| Crystal | Symmetry | Functional | Result |
|---|---|---|---|
| MgRh2Al10 | Cmcm | DFT-r2SCAN | unscreened Drude plasma energy 3.01 eV; lowest bare plasma energy over all polarisations 2.54 eV; lowest plasmon energy 16.98 eV; solar absorptance α_s (opaque) 35 %; daylight transmission at 10 nm thickness 10 %; spectral extent of optical hyperbolicity 0.00 eV |
| monoclinic La₄IrTe₂S | P2/m, No. 10 | r2SCAN+rVV10 | unscreened Drude plasma energy 2.35 eV; lowest bare plasma energy over all polarisations 1.85 eV; lowest plasmon energy 13.46 eV; solar absorptance α_s (opaque) 65 %; daylight transmission at 10 nm thickness 56 %; spectral extent of optical hyperbolicity 0.00 eV |
| orthorhombic Y₅Pd₂Te₂ | Cmce, No. 64 | r2SCAN+rVV10 | unscreened Drude plasma energy 1.99 eV; lowest bare plasma energy over all polarisations 1.51 eV; lowest plasmon energy 14.27 eV; plasmonic quality factor −ε_1/ε_2 at 633 nm 0.14; solar absorptance α_s (opaque) 53 %; daylight transmission at 10 nm thickness 52 % |
| orthorhombic Cu₂PdSi | Cmcm, No. 63 | DFT-r2SCAN | unscreened Drude plasma energy 4.59 eV; lowest bare plasma energy over all polarisations 4.22 eV; lowest plasmon energy 14.97 eV; plasmonic quality factor −ε_1/ε_2 at 633 nm 0.58; solar absorptance α_s (opaque) 37 %; daylight transmission at 10 nm thickness 27 % |
| orthorhombic Y₂Pd₅Ag | Pbam, No. 55 | DFT-r2SCAN | unscreened Drude plasma energy 4.25 eV; lowest plasmon energy 0.86 eV; optical transparency window width ΔE above the plasmon 0.09 eV; solar absorptance α_s (opaque) 48 %; daylight transmission at 10 nm thickness 17 %; spectral extent of optical hyperbolicity 0.00 eV |
| cubic MgAuIn | F4̄3m, No. 216 | DFT-r2SCAN | unscreened Drude plasma energy 7.63 eV; lowest plasmon energy 2.78 eV; optical transparency window width ΔE above the plasmon 0.00 eV; plasmonic quality factor −ε_1/ε_2 at 633 nm 3.1; solar absorptance α_s (opaque) 21 %; daylight transmission at 10 nm thickness 53 % |
| orthorhombic SrPtAl | Pnma, No. 62 | DFT-r2SCAN | unscreened Drude plasma energy 3.78 eV; lowest bare plasma energy over all polarisations 3.20 eV; lowest plasmon energy 12.35 eV; plasmonic quality factor −ε_1/ε_2 at 633 nm 0.25; solar absorptance α_s (opaque) 40 %; daylight transmission at 10 nm thickness 32 % |
| Ni3PtGa3Al | R3 | DFT-r2SCAN | unscreened Drude plasma energy 3.07 eV; lowest plasmon energy 17.91 eV; solar absorptance α_s (opaque) 45 %; daylight transmission at 10 nm thickness 21 %; spectral extent of optical hyperbolicity 0.00 eV; average interband contribution to Im(ε) in the 800–2500 nm range 37 |
| monoclinic Ag₂Au₄Zn₃ | C2/m, No. 12 | DFT-r2SCAN | unscreened Drude plasma energy 7.53 eV; lowest bare plasma energy over all polarisations 7.28 eV; plasmonic quality factor −ε_1/ε_2 at 633 nm 2.2; solar absorptance α_s (opaque) 19 %; daylight transmission at 10 nm thickness 37 %; spectral extent of optical hyperbolicity 0.00 eV |
| rhombohedral PrAgAl₂ | R3̄m, No. 166 | DFT-r2SCAN | unscreened Drude plasma energy 3.49 eV; lowest bare plasma energy over all polarisations 2.87 eV; lowest plasmon energy 13.21 eV; solar absorptance α_s (opaque) 42 %; daylight transmission at 10 nm thickness 19 %; spectral extent of optical hyperbolicity 0.00 eV |
| BaBi3 | Pm-3m | r2SCAN+rVV10 | unscreened Drude plasma energy 6.28 eV; lowest plasmon energy 10.50 eV; plasmonic quality factor −ε_1/ε_2 at 633 nm 1.1; solar absorptance α_s (opaque) 25 %; daylight transmission at 10 nm thickness 28 %; average interband contribution to Im(ε) in the 800–2500 nm range 46 |
| monoclinic TaNb₄Au | P2/m, No. 10 | DFT-r2SCAN | unscreened Drude plasma energy 5.00 eV; lowest bare plasma energy over all polarisations 4.30 eV; lowest plasmon energy 14.47 eV; plasmonic quality factor −ε_1/ε_2 at 633 nm 0.33; solar absorptance α_s (opaque) 33 %; daylight transmission at 10 nm thickness 18 % |
| orthorhombic Y₃P₂S | Immm, No. 71 | DFT-r2SCAN | unscreened Drude plasma energy 4.45 eV; lowest bare plasma energy over all polarisations 4.37 eV; lowest plasmon energy 1.49 eV; optical transparency window width ΔE above the plasmon 0.42 eV; solar absorptance α_s (opaque) 57 %; daylight transmission at 10 nm thickness 63 % |
| orthorhombic MgZrZn₁₀ | Pmmm, No. 47 | DFT-r2SCAN | unscreened Drude plasma energy 4.33 eV; lowest bare plasma energy over all polarisations 3.45 eV; lowest plasmon energy 13.03 eV; solar absorptance α_s (opaque) 39 %; daylight transmission at 10 nm thickness 16 %; spectral extent of optical hyperbolicity 0.00 eV |
| tetragonal NiRhPt₂ | P4/mmm, No. 123 | DFT-r2SCAN | unscreened Drude plasma energy 6.97 eV; lowest bare plasma energy over all polarisations 6.77 eV; plasmonic quality factor −ε_1/ε_2 at 633 nm 0.91; solar absorptance α_s (opaque) 21 %; daylight transmission at 10 nm thickness 15 %; spectral extent of optical hyperbolicity 0.00 eV |
| HfZrBiSb | P-6m2 | r2SCAN+rVV10 | unscreened Drude plasma energy 2.31 eV; lowest bare plasma energy over all polarisations 1.82 eV; lowest plasmon energy 17.05 eV; solar absorptance α_s (opaque) 48 %; daylight transmission at 10 nm thickness 30 %; spectral extent of optical hyperbolicity 0.00 eV |
| hexagonal Ba₂Sr₃InAl₅ | P6̄m2, No. 187 | DFT-r2SCAN | unscreened Drude plasma energy 2.34 eV; lowest bare plasma energy over all polarisations 2.17 eV; lowest plasmon energy 10.57 eV; solar absorptance α_s (opaque) 46 %; daylight transmission at 10 nm thickness 28 %; spectral extent of optical hyperbolicity 0.00 eV |
| monoclinic PtTe₅ | C2/m, No. 12 | r2SCAN+rVV10 | unscreened Drude plasma energy 4.78 eV; lowest bare plasma energy over all polarisations 2.73 eV; lowest plasmon energy 17.88 eV; plasmonic quality factor −ε_1/ε_2 at 633 nm 1.2; solar absorptance α_s (opaque) 22 %; daylight transmission at 10 nm thickness 27 % |
| orthorhombic BaAuBi₃ | Pmn2₁, No. 31 | r2SCAN+rVV10 | unscreened Drude plasma energy 2.93 eV; lowest bare plasma energy over all polarisations 2.86 eV; lowest plasmon energy 10.77 eV; plasmonic quality factor −ε_1/ε_2 at 633 nm 0.07; solar absorptance α_s (opaque) 43 %; daylight transmission at 10 nm thickness 24 % |
| tetragonal Ta₃Ir₄Zn | P4/mmm, No. 123 | DFT-r2SCAN | unscreened Drude plasma energy 6.68 eV; lowest bare plasma energy over all polarisations 5.96 eV; solar absorptance α_s (opaque) 40 %; daylight transmission at 10 nm thickness 20 %; spectral extent of optical hyperbolicity 0.00 eV; average interband contribution to Im(ε) in the 800–2500 nm range 15 |
| tetragonal Mg₃Rh₄Al | P4/mmm, No. 123 | DFT-r2SCAN | unscreened Drude plasma energy 6.25 eV; lowest bare plasma energy over all polarisations 5.36 eV; plasmonic quality factor −ε_1/ε_2 at 633 nm 0.45; solar absorptance α_s (opaque) 34 %; daylight transmission at 10 nm thickness 34 %; average interband contribution to Im(ε) in the 800–2500 nm range 19 |
| tetragonal AgGa₈Al₅ | I4̄, No. 82 | DFT-r2SCAN | unscreened Drude plasma energy 4.90 eV; lowest bare plasma energy over all polarisations 4.82 eV; lowest plasmon energy 14.01 eV; plasmonic quality factor −ε_1/ε_2 at 633 nm 0.74; solar absorptance α_s (opaque) 20 %; daylight transmission at 10 nm thickness 8 % |
| orthorhombic Y₆Rh₂In | Immm, No. 71 | DFT-r2SCAN | unscreened Drude plasma energy 1.58 eV; lowest bare plasma energy over all polarisations 1.37 eV; lowest plasmon energy 11.97 eV; plasmonic quality factor −ε_1/ε_2 at 633 nm 0.04; solar absorptance α_s (opaque) 44 %; daylight transmission at 10 nm thickness 25 % |
| tetragonal CaZnIn₃ | I4mm, No. 107 | DFT-r2SCAN | unscreened Drude plasma energy 4.91 eV; lowest bare plasma energy over all polarisations 2.77 eV; lowest plasmon energy 11.43 eV; plasmonic quality factor −ε_1/ε_2 at 633 nm 0.09; solar absorptance α_s (opaque) 36 %; daylight transmission at 10 nm thickness 13 % |